Calculated properties

Ba3GaO4F (I4/mcm) was studied in SevenNet-l3i5 (machine-learned potential), where its volume per atom equals 18 Å³/atom. Within r2SCAN, monoclinic NaCrHfTe4 (No. 8) (ferromagnetic (001) sheets with alternating magnetization) is found to have a volume per atom of 31 Å³/atom.